stannite-type CuZn$_2$GaS$_4$ was studied in r2SCANh, where its net moment per formula unit equals 0.00 μB.

Within DFT-r2SCAN, Zr$_3$AuZn$_3$ intermetallic [Imm2, No. 44] is found to have a magnetic moment of 1.48 μB/formula unit.

Within r2SCAN+D4, AuTeI [P2$_1$/c, No. 14] is found to have a magnetic moment of 0.00 μB/formula unit.

Ag$_3$TaS$_4$ (silver tantalum sulfide) [P$\bar{4}$3m, No. 215] was studied in DFT-HSE06, where its net magnetic moment equals 0.00 μB per formula unit.

Within DFT-PBE, Fe2IrAl [P4/mmm] (remark: another spin order may be lower) is found to have a total magnetic moment of 4.31 μB per formula unit.

Within r2SCAN+U, Rb$_3$U$_4$O$_{12}$ (rubidium uranium oxide) [P4mm, No. 99] is found to have a net magnetic moment per f.u. of 0.00 μB.

NaCa$_7$(O$_2$)$_8$ [P1, No. 1] was studied in r2SCAN0 (remark: the magnetic order is undecided), where its total spin moment equals 1.00 μB/formula unit.

Within DFT-r2SCAN, Ba$_4$CaSi$_2$Sb [I4/mcm, No. 140] (remark: the magnetic order is undecided) is found to have a magnetic moment of 0.89 μB/formula unit.

Within r2SCAN+U, Li$_3$MnFe$_2$F$_{12}$ (lithium manganese iron fluoride) [P2$_1$2$_1$2, No. 18] (remark: the magnetic order is undecided) is found to have a net moment of 4.00 μB/formula unit.

Sr$_2$ScPd$_7$P$_3$ (strontium scandium palladium phosphide) [I$\bar{4}$m2, No. 119] was studied in DFT-r2SCAN, where its total magnetic moment equals 0.00 μB per formula unit.

Within RPBE, NaOsO$_3$ (sodium osmium oxide) [Pnma, No. 62] (remark: in its own antiferromagnetic order) is found to have a magnetic moment of 0.00 μB per formula unit.

Bi4SeS2 [R-3m] was studied in r2SCAN+rVV10, where its net moment equals 0.00 μB/formula unit.